Simulation summary

formula  symmetry  functional  result
B5C2CrPr3  Cmcm  GGA-PBE  volume of the unit cell 576.4 Å³; number of formula units Z 4
HfPtSi  F-43m  PET-OMat-S (machine-learned potential)  unit-cell volume (12 atoms) 226.2 Å³
Pt2NiCo3  C2/m  r²SCAN  unit cell volume 150.4 Å³; number of formula units Z 2; volume per atom 12.53 Å³
cesium germanium bromide  R3m  vdW-DF-cx  cell volume V (hexagonal axes) 974.4 Å³; number of formula units Z 3
TiNiSi4  P4/mmm  r2SCAN+rVV10  conventional cell volume (Z = 1) 86.98 Å³; volume per atom 14.50 Å³
IrRu  P-3m1  MACE-MPA-0 (machine-learned potential)  unit cell volume 56.53 Å³; number of formula units Z 2
ordered Sn0.5Ge0.5F2  C222_1  r2SCAN+rVV10  cell volume V 394.3 Å³; number of atoms in the cell 24
AgCuHf  I4mm  GGA-PBEsol  unit-cell volume (Z = 2) 97.78 Å³; volume per atom 16.30 Å³
AgC4N3  Ima2  rVV10  unit cell volume 491.3 Å³; number of formula units Z 4
C14 Laves phase MgZn2  -  optB86b-vdW  unit-cell volume 195.6 Å³; number of formula units Z 4
LaSbAs  C2/m  r2SCAN+rVV10  unit cell volume 324.1 Å³; number of formula units Z 4
CoNiSi4  R-3m  r²SCAN  conventional cell volume (hexagonal axes, 18 atoms) 227.7 Å³
Cl6Ge2NaTl  C2/c  r2SCAN+rVV10  volume of the unit cell (40 atoms) 1123 Å³
AuC4Rh5  R-3m  r²SCAN  conventional cell volume (hexagonal axes) 362.7 Å³; number of atoms in the cell 30; volume per atom 12.09 Å³
LiORbS  P3m1  PBEsol+D3  unit-cell volume 173.0 Å³; number of atoms in the cell 8
Ba3Ge4Ir4  I-43m  r²SCAN  unit cell volume 486.4 Å³; number of atoms in the cell 22
Fe2NiSi  F-43m  vdW-DF  conventional cell volume (16 atoms) 190.2 Å³
4H-Cu  P63/mmc  vdW-DF-cx  unit-cell volume (4 atoms) 45.65 Å³
PZT 50/50  Imm2  PET-MAD-S 1.6+D3(BJ) (machine-learned potential)  unit-cell volume (20 atoms) 267.4 Å³
W3SiO8  C222  GGA-PBEsol  volume of the conventional unit cell (24 atoms) 253.9 Å³; volume per atom 10.58 Å³
CoNiPt2  I4/mmm  r²SCAN  unit cell volume (8 atoms) 106.2 Å³
NiTi2  I4/mmm  r²SCAN  unit-cell volume 86.65 Å³; number of formula units Z 2
Al6AsSb5  Pm  GGA-PBEsol  unit-cell volume 338.4 Å³; number of formula units Z 1
gallium tribromide  P2_1/c  PBE0  cell volume 683.8 Å³; number of atoms in the cell 16